Simulation summary

Calculations on Mg1 O15 V6 in P1, triclinic with HSE06 yield a sizes of the largest moments within atomic spheres (V) of 0.71 μB.
With r2SCAN, we obtain for Hf1 Sn1 Ta2 in P21/m, monoclinic a states at the Fermi level per eV per atom of its element (Hf 5d) of 0.70, a states at the Fermi level per eV per atom of its element (Ta 5d) of 0.66, a states at the Fermi level per eV per atom of its element (Sn 5s) of 0.008 and a states at the Fermi level per eV per atom of its element (Sn 5p) of 0.10.
Calculations on Mg7 S24 Sc5 Ti6 in P-3m1, trigonal with r2SCAN yield a density of 2.79 g/cm³, a cohesive energy of 4.90 eV/atom and a states at Fermi level of 0.082 per eV per atom.
With r2SCAN+rVV10 shifted to the HSE06 gap, we obtain for RbLiPtCl6 in P312 an onset of direct absorption at 1 per μm of 3.55 eV, a computed onset above band gap of 0.03 eV, an onset of direct absorption at 10 per μm of 3.66 eV, a direct absorption at 589 nm of 0.00 per μm and an efficiency of an ideal solar cell 0.5 μm thick by direct absorption of 1.1 %.
Calculations on NiIrGe2 in P21/c (-2.25% biaxial strain in the (001) plane) with PBEsol yield a computed band gap of 0.0 eV.
Calculations on Cu2 In1 Pt9 in P4/mmm, tetragonal with r2SCAN yield a resistivity times mean free path along worst axis of 12.3 ×10⁻¹⁶ Ω m².
Calculations on the cubic YPt3(111)/hexagonal YCu5(0001) interface with r2SCAN+rVV10 yield a work of separation of 3.71 J/m², a shortest distance across of 2.61 Å and a contact potential of 0.26 eV.
Calculations on Ca1 Cl6 K1 La1 in P-31c, trigonal with r2SCAN+rVV10 yield a nearest neighbours (Ca–Cl) of 2.73 Å, a nearest neighbours (La–Cl) of 2.79 Å and a nearest neighbours (K–Cl) of 3.11 Å.
Calculations on As2 O6 Pd1 in P-31m, trigonal with r2SCAN yield a shear modulus of 86.0 GPa, a Young's modulus of 220 GPa, a Poisson ratio of 0.28, a density of 6.15 g/cm³, a hydrostatic bulk modulus of 154 GPa and a universal anisotropy index of 0.69.
Calculations on K2 Se4 Sr1 U1 in P2/m, monoclinic with r2SCAN+rVV10 yield an electron mass (along a) of 2.0 m_e and an electron mass (along b) of 2.0 m_e.
With HISS+SOC, we obtain for SrPbMgO2ICl in Cm a computed smallest direct gap of 3.977 eV and a hole mass (harmonic mean over directions) of 0.834 m_e.
Calculations on Pt vacancy in 1T-PtS2 in P-3m1 with r2SCAN+rVV10 with HSE06 band edges yield a zero phonon line (electron capture at charge +2) of 0.81 eV, a relaxation energy (electron capture at charge +2) of 0.06 eV, an emission peak if radiative (electron capture at charge +2) of 0.75 eV and an emission width at 300 K (electron capture at charge +2) of 0.13 eV.
With r2SCAN+rVV10 and r2SCAN, we obtain for Ag2 Ba1 S3 Sn1 Te1 in P1, triclinic (remark: signs depend on the cell's orientation) a piezoelectric stress coefficient (e21) of 0.02 C/m², a piezoelectric stress coefficient (e22) of -0.48 C/m², a piezoelectric stress coefficient (e23) of 0.17 C/m², a piezoelectric stress coefficient (e24) of 0.09 C/m², a piezoelectric stress coefficient (e25) of 0.07 C/m² and a piezoelectric stress coefficient (e26) of 0.29 C/m².
With Boltzmann equation in PET-MAD, on a structure that the potential relaxed and DFT didn't, we obtain for O7 Sc2 Ti2 in C2/m, monoclinic (temperature: 300, grain: 20) a mean lattice thermal conductivity at 300 K by the Boltzmann equation in a learned potential of 6.59 W/(m K), a lattice thermal conductivity in its best direction at 300 K by the Boltzmann equation in a learned potential of 7.28 W/(m K), a lattice thermal conductivity in its worst direction at 300 K by the Boltzmann equation in a learned potential of 6.21 W/(m K), a ratio of the best direction's lattice thermal conductivity to the worst's at 300 K by the Boltzmann equation in a learned potential of 1.17, a mean lattice thermal conductivity with one isotope of each element at 300 K by the Boltzmann equation in a learned potential of 6.60 W/(m K) and a mean width of the phonons, as a share of their frequency, at 300 K by the Boltzmann equation in a learned potential of 3.19 %.
Calculations on ordered GeSe0.75Te0.25 in Pm, monoclinic (uniaxially strained by +1.6% along [010]) with rSCAN yield a computed smallest direct gap of 0.883 eV.
Calculations on the GaAs/In0.0625Al0.9375As interface, (001) orientation, at the in-plane lattice constant of GaAs with HSE06 with spin–orbit coupling yield an electron barrier from the first layer into the second of 0.116 eV, a hole barrier from the first layer into the second of 0.503 eV, a computed first layer's gap of 1.304 eV and a computed second layer's gap of 1.923 eV.